Simulation summary

At the r2SCAN level, Hf2RhZn3 in P4mm shows a reflectance at 589 nm of 56.78 %, a refractive index at 589 nm of 2.830, an extinction coefficient at 589 nm of 3.395, a refractive index at 193 nm of 1.232 and an extinction coefficient at 193 nm of 2.457.